First-principles data

Task: estimate the r2SCAN+SOC result for LaSr₂F₇ (P3m1, #156).
Answer: energy separation of the spin-split valence bands 0.00 meV and conduction band spin-splitting energy 67 meV

Q: What does r2SCAN+SOC give for Ga₂Sr₃O₅Cl₂ (P2₁2₁2₁, #19)?
A: The energy separation of the spin-split valence bands is 0.00 meV and the conduction band spin-splitting energy is 0.00 meV.

Task: estimate the r2SCAN+SOC result for VOF₃ (Pca2₁, #29).
Answer: energy separation of the spin-split valence bands 0.00 meV and conduction band spin-splitting energy 0.00 meV

Q: What does r2SCAN+SOC give for TaLi₆NaO₆ (R3̄m, #166)?
A: The energy separation of the spin-split valence bands is 0.00 meV, the α (VB spin splitting) is 0.00 eV Å, the conduction band spin-splitting energy is 0.00 meV and the conduction band spin splitting parameter αc is 0.00 eV Å.

Q: What does r2SCAN+SOC give for Li2MgGeCl6 (R3)?
A: The energy separation of the spin-split valence bands is 5 meV, the conduction band spin-splitting energy is 9 meV and the conduction band spin splitting parameter αc is 0.08 eV Å.

Task: estimate the r2SCAN+SOC result for KH3Se2O6 (Pbcn).
Answer: energy separation of the spin-split valence bands 0.00 meV, α (VB spin splitting) 0.00 eV Å, conduction band spin-splitting energy 0.00 meV and conduction band spin splitting parameter αc 0.00 eV Å

Q: What does r2SCAN+SOC give for Ba2CrO5 (I4mm)?
A: The energy separation of the spin-split valence bands is 0.00 meV and the conduction band spin-splitting energy is 0.00 meV.

Q: What does r2SCAN+SOC give for Sc₂OSe₂ (Ibam, #72)?
A: The energy separation of the spin-split valence bands is 0.00 meV, the α (VB spin splitting) is 0.00 eV Å, the conduction band spin-splitting energy is 0.00 meV and the conduction band spin splitting parameter αc is 0.00 eV Å.

Task: estimate the r2SCAN+SOC result for Tl₂MgC₂O₆ (R3̄, #148).
Answer: energy separation of the spin-split valence bands 0.00 meV, α (VB spin splitting) 0.00 eV Å, conduction band spin-splitting energy 0.00 meV and conduction band spin splitting parameter αc 0.00 eV Å

Q: What does r2SCAN+SOC give for C₆H₁₆Cl₂GeN₈ (C2/c, #15)?
A: The energy separation of the spin-split valence bands is 0.00 meV, the α (VB spin splitting) is 0.00 eV Å, the conduction band spin-splitting energy is 0.00 meV and the conduction band spin splitting parameter αc is 0.00 eV Å.

Q: What does r2SCAN+SOC give for C₁₆H₁₇NO₂S (P2₁, #4)?
A: The energy separation of the spin-split valence bands is 0.00 meV and the conduction band spin-splitting energy is 0.00 meV.

Q: What does r2SCAN+SOC give for Ca3GaP3 (Pnma)?
A: The energy separation of the spin-split valence bands is 0.00 meV, the α (VB spin splitting) is 0.00 eV Å, the conduction band spin-splitting energy is 0.00 meV and the conduction band spin splitting parameter αc is 0.00 eV Å.

Q: What does r2SCAN+SOC give for KAgSn2Cl6 (P1)?
A: The energy separation of the spin-split valence bands is 0.00 meV, the α (VB spin splitting) is 0.12 eV Å and the conduction band spin-splitting energy is 120 meV.

Q: What does r2SCAN+SOC give for ScCu₂YO₂Se₂ (P4mm, #99)?
A: The energy separation of the spin-split valence bands is 0.00 meV and the conduction band spin-splitting energy is 0.00 meV.

Q: What does r2SCAN+SOC give for Ca₂SrTeO₆ (R3̄, #148)?
A: The energy separation of the spin-split valence bands is 0.00 meV, the α (VB spin splitting) is 0.00 eV Å, the conduction band spin-splitting energy is 0.00 meV and the conduction band spin splitting parameter αc is 0.00 eV Å.

Task: estimate the r2SCAN+SOC result for GaAgK₂F₆ (Fm3̄m, #225).
Answer: energy separation of the spin-split valence bands 0.00 meV, α (VB spin splitting) 0.00 eV Å, conduction band spin-splitting energy 0.00 meV and conduction band spin splitting parameter αc 0.00 eV Å

Q: What does r2SCAN+SOC give for RbO₂H₂F (P4̄2₁m, #113)?
A: The energy separation of the spin-split valence bands is 0.00 meV and the conduction band spin-splitting energy is 0.00 meV.

Q: What does r2SCAN+SOC give for C₃₂H₂₆F₁₀N₂O₄ (P1̄, #2)?
A: The energy separation of the spin-split valence bands is 0.00 meV, the α (VB spin splitting) is 0.00 eV Å, the conduction band spin-splitting energy is 0.00 meV and the conduction band spin splitting parameter αc is 0.00 eV Å.

Q: What does r2SCAN+SOC give for SnAuBiTe₃ (P2₁/m, #11)?
A: The energy separation of the spin-split valence bands is 0.00 meV, the α (VB spin splitting) is 0.00 eV Å, the conduction band spin-splitting energy is 0.00 meV and the conduction band spin splitting parameter αc is 0.00 eV Å.

Q: What does r2SCAN+SOC give for MgCuCsS₂ (Cmme, #67)?
A: The energy separation of the spin-split valence bands is 0.00 meV, the α (VB spin splitting) is 0.00 eV Å, the conduction band spin-splitting energy is 0.00 meV and the conduction band spin splitting parameter αc is 0.00 eV Å.

Q: What does r2SCAN+SOC give for C₃₂H₃₂N₂O₄Zn (C2, #5)?
A: The energy separation of the spin-split valence bands is 0.00 meV and the conduction band spin-splitting energy is 0.00 meV.

Q: What does r2SCAN+SOC give for VK₂Se₂S (P1̄, #2)?
A: The energy separation of the spin-split valence bands is 0.00 meV, the α (VB spin splitting) is 0.00 eV Å, the conduction band spin-splitting energy is 0.00 meV and the conduction band spin splitting parameter αc is 0.00 eV Å.

Q: What does r2SCAN+SOC give for AuZnRbSe₂ (Cmme, #67)?
A: The energy separation of the spin-split valence bands is 0.00 meV, the α (VB spin splitting) is 0.00 eV Å, the conduction band spin-splitting energy is 0.00 meV and the conduction band spin splitting parameter αc is 0.00 eV Å.

Task: estimate the r2SCAN+SOC result for Zn₃ScP₃ (P6₃/mmc, #194).
Answer: energy separation of the spin-split valence bands 0.00 meV, α (VB spin splitting) 0.00 eV Å, conduction band spin-splitting energy 0.00 meV and conduction band spin splitting parameter αc 0.00 eV Å

Task: estimate the r2SCAN+SOC result for CuCoSiS4 (Imma).
Answer: energy separation of the spin-split valence bands 0.00 meV, α (VB spin splitting) 0.00 eV Å, conduction band spin-splitting energy 0.00 meV and conduction band spin splitting parameter αc 0.00 eV Å

Q: What does r2SCAN+SOC give for AlPSe₃ (C2/m, #12)?
A: The energy separation of the spin-split valence bands is 0.00 meV, the α (VB spin splitting) is 0.00 eV Å, the conduction band spin-splitting energy is 0.00 meV and the conduction band spin splitting parameter αc is 0.00 eV Å.

Q: What does r2SCAN+SOC give for RaTiP₂O₈ (C2/m, #12)?
A: The energy separation of the spin-split valence bands is 0.00 meV, the α (VB spin splitting) is 0.00 eV Å, the conduction band spin-splitting energy is 0.00 meV and the conduction band spin splitting parameter αc is 0.00 eV Å.

Q: What does r2SCAN+SOC give for NaCl₃ (Pnma, #62)?
A: The energy separation of the spin-split valence bands is 0.00 meV, the α (VB spin splitting) is 0.00 eV Å, the conduction band spin-splitting energy is 0.00 meV and the conduction band spin splitting parameter αc is 0.00 eV Å.

Task: estimate the r2SCAN+SOC result for InTl₄K₃Br₈ (R3̄m, #166).
Answer: energy separation of the spin-split valence bands 0.00 meV, α (VB spin splitting) 0.00 eV Å, conduction band spin-splitting energy 0.00 meV and conduction band spin splitting parameter αc 0.00 eV Å

Task: estimate the r2SCAN+SOC result for CsAgMgS2 (Cmme).
Answer: energy separation of the spin-split valence bands 0.00 meV, α (VB spin splitting) 0.00 eV Å, conduction band spin-splitting energy 0.00 meV and conduction band spin splitting parameter αc 0.00 eV Å

Q: What does r2SCAN+SOC give for K₂BeC₄O₈ (Pnma, #62)?
A: The energy separation of the spin-split valence bands is 0.00 meV, the α (VB spin splitting) is 0.00 eV Å, the conduction band spin-splitting energy is 0.00 meV and the conduction band spin splitting parameter αc is 0.00 eV Å.

Task: estimate the r2SCAN+SOC result for C₉H₁₁NO₅ (P2₁, #4).
Answer: energy separation of the spin-split valence bands 0.00 meV and conduction band spin-splitting energy 0.00 meV